Simulation summary

r2SCAN + SOC run on SrCa2Te3 in Immm, holes finished: Seebeck coefficient at room temperature and a carrier concentration of 1e+18 cm⁻³ = 453 uV/K, Seebeck coefficient at room temperature and a carrier concentration of 1e+19 cm⁻³ = 260 uV/K, Seebeck coefficient at room temperature and a carrier concentration of 1e+20 cm⁻³ = 97 uV/K, Seebeck coefficient at room temperature and a carrier concentration of 1e+21 cm⁻³ = 26 uV/K
r2SCAN + SOC run on K2S5 in P212121, negative charge carriers (e⁻) finished: Seebeck coefficient at room temperature and a carrier concentration of 1e+18 cm⁻³ = -594 uV/K, Seebeck coefficient at room temperature and a carrier concentration of 1e+19 cm⁻³ = -397 uV/K, Seebeck coefficient at room temperature and a carrier concentration of 1e+20 cm⁻³ = -212 uV/K, Seebeck coefficient at room temperature and a carrier concentration of 1e+21 cm⁻³ = -58 uV/K
r2SCAN + SOC run on Li8PtO6 in R-3, holes (remark: The holes are so heavy that they may hop rather than move in bands, which the calculation assumes) finished: Seebeck coefficient at room temperature and a carrier concentration of 1e+18 cm⁻³ = 794 uV/K, Seebeck coefficient at room temperature and a carrier concentration of 1e+19 cm⁻³ = 596 uV/K, Seebeck coefficient at room temperature and a carrier concentration of 1e+20 cm⁻³ = 397 uV/K, Seebeck coefficient at room temperature and a carrier concentration of 1e+21 cm⁻³ = 199 uV/K
HSE06 + SOC run on CaCdGe in P-62m, holes finished: Seebeck coefficient at room temperature and a carrier concentration of 1e+18 cm⁻³ = -8 uV/K, Seebeck coefficient at room temperature and a carrier concentration of 1e+19 cm⁻³ = -6 uV/K, Seebeck coefficient at room temperature and a carrier concentration of 1e+20 cm⁻³ = 8 uV/K, Seebeck coefficient at room temperature and a carrier concentration of 1e+21 cm⁻³ = 18 uV/K
HSE06 + SOC run on Ag3InGa2Se6 in I-4, holes finished: Seebeck coefficient at room temperature and a carrier concentration of 1e+18 cm⁻³ = 438 uV/K, Seebeck coefficient at room temperature and a carrier concentration of 1e+19 cm⁻³ = 252 uV/K, Seebeck coefficient at room temperature and a carrier concentration of 1e+20 cm⁻³ = 112 uV/K, Seebeck coefficient at room temperature and a carrier concentration of 1e+21 cm⁻³ = 46 uV/K
HSE06 + SOC run on Rb2PO3F in Pnma, negative charge carriers (e⁻) finished: Seebeck coefficient at room temperature and a carrier concentration of 1e+18 cm⁻³ = -399 uV/K, Seebeck coefficient at room temperature and a carrier concentration of 1e+19 cm⁻³ = -209 uV/K, Seebeck coefficient at room temperature and a carrier concentration of 1e+20 cm⁻³ = -65 uV/K
r2SCAN + SOC run on AgGeSbO5 in C2/c, holes (remark: The undoped crystal's own electrons and holes change the coefficient by 10 μV/K or more up to 10¹⁸ per cm³ at 600 K and up to 10²⁰ at 900 K, and the second set's often at heavier doping and lower temperature too. Those values, of which some even have their sign reversed, hang on the gap, and on giving electrons and holes the same relaxation time. r2SCAN usually makes a gap too narrow. HSE06 gives these bands a gap of 2.05 eV; The holes are so heavy that they may hop rather than move in bands, which the calculation assumes) finished: Seebeck coefficient at room temperature and a carrier concentration of 1e+18 cm⁻³ = 750 uV/K, Seebeck coefficient at room temperature and a carrier concentration of 1e+19 cm⁻³ = 552 uV/K, Seebeck coefficient at room temperature and a carrier concentration of 1e+20 cm⁻³ = 356 uV/K, Seebeck coefficient at room temperature and a carrier concentration of 1e+21 cm⁻³ = 176 uV/K
r2SCAN + SOC run on kesterite-type Cu2MgSnSe4, negative charge carriers (e⁻) (remark: The undoped crystal's own electrons and holes change the coefficient by 10 μV/K or more up to 10¹⁸ per cm³ at 600 K and up to 10¹⁹ at 900 K, and the second set's often at heavier doping and lower temperature too. Those values hang on the gap, and on giving electrons and holes the same relaxation time. r2SCAN usually makes a gap too narrow. HSE06 gives these bands a gap of 0.93 eV) finished: Seebeck coefficient at room temperature and a carrier concentration of 1e+18 cm⁻³ = -174 uV/K, Seebeck coefficient at room temperature and a carrier concentration of 1e+19 cm⁻³ = -67 uV/K, Seebeck coefficient at room temperature and a carrier concentration of 1e+20 cm⁻³ = -62 uV/K
r2SCAN + SOC run on CsCl-type TlI, negative charge carriers (e⁻) (remark: The undoped crystal's own electrons and holes change the coefficient by 10 μV/K or more up to 10¹⁸ per cm³ at 900 K, and the second set's often at heavier doping and lower temperature too. Those values hang on the gap, and on giving electrons and holes the same relaxation time. r2SCAN usually makes a gap too narrow. HSE06 gives these bands a gap of 1.26 eV) finished: Seebeck coefficient at room temperature and a carrier concentration of 1e+18 cm⁻³ = -327 uV/K, Seebeck coefficient at room temperature and a carrier concentration of 1e+19 cm⁻³ = -147 uV/K, Seebeck coefficient at room temperature and a carrier concentration of 1e+20 cm⁻³ = -41 uV/K
HSE06 + SOC run on Sr3GeS4 in Pmn21, negative charge carriers (e⁻) finished: Seebeck coefficient at room temperature and a carrier concentration of 1e+18 cm⁻³ = -497 uV/K, Seebeck coefficient at room temperature and a carrier concentration of 1e+19 cm⁻³ = -299 uV/K, Seebeck coefficient at room temperature and a carrier concentration of 1e+20 cm⁻³ = -109 uV/K, Seebeck coefficient at room temperature and a carrier concentration of 1e+21 cm⁻³ = -40 uV/K
HSE06 + SOC run on SrCeO3 in Pnma, holes finished: Seebeck coefficient at room temperature and a carrier concentration of 1e+18 cm⁻³ = 688 uV/K, Seebeck coefficient at room temperature and a carrier concentration of 1e+19 cm⁻³ = 490 uV/K, Seebeck coefficient at room temperature and a carrier concentration of 1e+20 cm⁻³ = 300 uV/K, Seebeck coefficient at room temperature and a carrier concentration of 1e+21 cm⁻³ = 135 uV/K
HSE06 + SOC run on InAsSe in Pnma, holes finished: Seebeck coefficient at room temperature and a carrier concentration of 1e+18 cm⁻³ = 513 uV/K, Seebeck coefficient at room temperature and a carrier concentration of 1e+19 cm⁻³ = 319 uV/K, Seebeck coefficient at room temperature and a carrier concentration of 1e+20 cm⁻³ = 157 uV/K, Seebeck coefficient at room temperature and a carrier concentration of 1e+21 cm⁻³ = 48 uV/K